Task: estimate the DFT-r2SCAN result for the YIn/AlSb (001) interface.
Answer: interface energy -0.34 J/m²

Task: estimate the DFT-r2SCAN result for CsCl-type rubidium fluoride.
Answer: energy above hull 52 meV/atom, cohesive energy 3.63 eV/atom and density 4.51 g/cm³
When RbF (Fm-3m) is measured, the cohesive energy is 171.5 kcal/mol, or 3.718 eV per atom. When RbF (NaCl structure, Fm-3m) is measured, the density is 3.844 g/cm³ (298 K, X-ray density, X-ray diffraction).

Q: What does r2SCAN+rVV10 give for Fr2NaSbCl6 (Fm-3m)?
A: The theoretical band gap is 3.4 eV.

Task: estimate the r2SCAN+rVV10 result for TiNBr on MoSe2 (remark: unreliable, as it has next to no gap).
Answer: binding energy 13.29 meV/Å², spacing 3.53 Å and interface dipole -0.045 eV

Q: What does DFT-PBEsol give for tetragonal Yb3LuCo8 (P-4m2, #115) (remark: doubtful)?
A: The volume is 14 Å³ per atom.

Task: estimate the DFT-r2SCAN result for tetragonal Ca2Pd4As3P (P-4m2, #115).
Answer: width of hyperbolic range 0.00 eV and mean interband ε2 from 800 to 2500 nm 39

Task: estimate the DFT-HSE06 result for cubic barium tin oxide (Pm-3m, #221).
Answer: energy of formation -2.3 eV per atom

Q: What does MACE-MPA-0 (machine-learned potential) give for orthorhombic NbTa3B4 (Pmm2, #25) (remark: without LO-TO splitting)?
A: The top optical phonon is 571 cm⁻¹.

Q: What does DFT-r2SCAN give for Ti7SiN8 (Fm-3m) (at 300 K)?
A: The median free path (heat carriers) is 77 nm, the median speed (heat carriers) is 5.3 km/s and the median lifetime (heat carriers) is 14 ps.

Q: What does a hydrogen-like model (on r2SCAN's band mass) give for F at the O position in Wadsley–Roth Nb9VO25 (remark: a hydrogen-like estimate)?
A: The defect's deepest level by HSE06, from the nearer band edge is 0.00 eV and the dopant donor level below the conduction-band bottom, by HSE06 is 0.00 eV.

Task: estimate the DFT-r2SCAN result for Er0.5Si0.5O1.07N0.46/GaN (remark: a learned potential made the glass).
Answer: insulator density 6.005 g/cm³ and insulator's optical permittivity 3.519

Q: What does DFT-r2SCAN give for tetragonal Ca2SiB2O7 (P-42_1m, #113) (600 K)?
A: The frequency below which heat is carried in 100 nm grains (50%) is 118 cm-1 and the frequency below which heat is carried in 100 nm grains (90%) is 373 cm-1.

Task: estimate the DFT-r2SCAN result for orthorhombic NaAl5Ti2O12 (Pbam, #55).
Answer: nearest neighbours (Al–O) 1.74 Å, nearest neighbours (Ti–O) 1.81 Å and nearest neighbours (Na–O) 2.48 Å

Task: estimate the DFT-r2SCAN result for NaTiSe4 (P21/c).
Answer: mean Bader basin volume (Na) 10.5 Å³, mean Bader basin volume (Ti) 9.7 Å³ and mean Bader basin volume (Se) 32.2 Å³

Task: estimate the DFT-r2SCAN result for B-tantalum(V) oxide (1 0 0) (C2/c, #15).
Answer: surface energy 1.0 J/m²

Task: estimate the r2SCAN+DMFT at 600 K with a fixed double counting result for tetragonal Ru2WO6 (P-42_1m, #113) (double counting: fixed, bands: r2scan, kelvin: 600).
Answer: magnetic ions' share of the states at the poorer edge of the gap by DMFT, taken as 0 if there is no gap or a wide band sets it 0.00 %